rhombohedral La₄Mg (R-3m) / DFT-r2SCAN / L* (CIELAB colour): 88 / CIE 1976 a* coordinate: 0.00 / CIELAB b*: 1 / CIELAB chroma: 1